crystal; symmetry; system; theory; remark; result
(30-2) CrV3Se6 surface; P-1; CrV3Se6-terminated, with CrV3Se6 beneath; DFT (r2SCAN); -; site-projected magnetic moment of the outermost Cr atoms 3.39 μB
LaBN2; R-3c; -; DFT (r2SCAN); -; "Vzz(La) 21.7 ×10²¹ V/m²; EFG asymmetry parameter η at the La site 0.29; abs(CQ) for La 108 MHz; highest nuclear quadrupole resonance frequency of lanthanum 23.0 MHz; Vzz(B) 2.69 ×10²¹ V/m²; EFG asymmetry parameter η at the B site 0.05"
Y4GaC2S; P-6m2; -; DFT (r2SCAN); -; "real dielectric function ε1(633 nm) 4.2; optical dielectric constant (imaginary part, 633 nm) 11"
La5In2Sn; I4/mcm; -; DFT (r2SCAN); metallic, and in good metals electrons carry most of the heat; "B/G 2.01; longitudinal sound velocity vL 3.26 km/s; speed of sound (transverse waves) 1.79 km/s; mean sound speed 1.99 km/s; θ_Debye 185 K; κph,min 0.37 W m-1 K-1"
(001) ZrMnRh2 surface; P4/mmm; terminated by a half-occupied layer of ZrMn, with 2 Rh beneath; DFT (r2SCAN); -; mean of the two principal surface stresses (tension positive) 1.2 N/m
TaNb15; Cmmm; neutral Nb vacancy (site 4 of 7), 32-atom cell, Nb-rich; DFT-PBEsol; -; formation energy 3.0 eV
Zr3P; P4_2/n; -; DFT (r2SCAN); -; elastic stiffness constant C16 -3.0 GPa
TlAlSe2; I4/mcm; p-type carriers; r²SCAN + spin-orbit coupling; The undoped crystal's own electrons and holes change the coefficient by 10 μV/K or more up to 10¹⁸ per cm³ at 600 K and up to 10¹⁹ at 900 K, and the second set's often at heavier doping and lower temperature too. Those values hang on the gap, and on giving electrons and holes the same relaxation time. r2SCAN usually makes a gap too narrow. HSE06 gives these bands a gap of 0.79 eV; "maximum S²σ/τ at 300 K 8.6 ×10¹⁰ W/(m K² s); maximum S²σ/τ at 600 K 18 ×10¹⁰ W/(m K² s); maximum S²σ/τ at 900 K 26 ×10¹⁰ W/(m K² s)"
LaCo2Al2B; P4/mmm; -; DFT (r2SCAN); -; "plasma frequency 3.40 eV; rms band velocity at the Fermi level 4.05 ×10⁵ m/s; resistivity–mean free path product (ρλ) 18.7 ×10⁻¹⁶ Ω m²; lowest plasma frequency ωp 3.02 eV; largest principal value of ωp 3.58 eV; ρλ along the most favorable axis 17.5 ×10⁻¹⁶ Ω m²"
Mg2Ag5Al; Pbam; -; DFT (r2SCAN); -; "small-sphere absorption in water over the 400–700 nm range 16 μm²/μm³; small-sphere absorption in water over the 700–1350 nm range 3.2 μm²/μm³"
CoAuS2; P63/mmc; electrons; r²SCAN + spin-orbit coupling; The undoped crystal's own electrons and holes change the coefficient by 10 μV/K or more up to 10¹⁹ per cm³ at 600 K and up to 10²⁰ at 900 K, and the second set's often at heavier doping and lower temperature too. Those values hang on the gap, and on giving electrons and holes the same relaxation time. r2SCAN usually makes a gap too narrow. HSE06 gives these bands a gap of 1.17 eV; "thermoelectric power (TEP) at 300 K with doping of 1e+18 per cubic centimetre -590 uV/K; thermoelectric power (TEP) at 300 K with doping of 1e+19 per cubic centimetre -393 uV/K; thermoelectric power (TEP) at 300 K with doping of 1e+20 per cubic centimetre -205 uV/K; thermoelectric power (TEP) at 300 K with doping of 1e+21 per cubic centimetre -84 uV/K"
Mg4RhGa; I4/mcm; cadmium atom occupying a gallium lattice site (Cd_{Ga}), 1 in 4; DFT-PBEsol; -; DOS near EF (about ±0.4 eV) 0.399 states/eV per atom
(110) CaLaPdAu surface; F-43m; 12.7 Å film; WC; doubtful; DOS near EF (about ±0.2 eV) 0.755 states/eV per atom
YNi3Cu2; P6/mmm; -; HISS; -; average volume per atom 14 A^3/atom
CaSnSi4O10; P4/ncc; -; DFT (r2SCAN); -; "Sn 5s orbital occupancy per atom 1.7; normalized first moment of the occupied Sn 5s projected density of states about the VBM -3.26 eV; Sn 5p orbital occupancy per atom 1.1; normalized first moment of the occupied Sn 5p projected density of states about the VBM -3.56 eV; Si 3p orbital occupancy per atom 0.9; normalized first moment of the occupied Si 3p projected density of states about the VBM -6.20 eV"
LaBi2O4Br; P4/mmm; -; DFT (r2SCAN); -; "wavenumber of the lowest-lying optical phonon at the Brillouin zone centre (negative if imaginary) 53.08 cm⁻¹; one-third of the trace of the high-frequency dielectric tensor 5.465; zero-frequency electronic refractive index (directional average) 2.338; refractive index difference ne − no -0.209"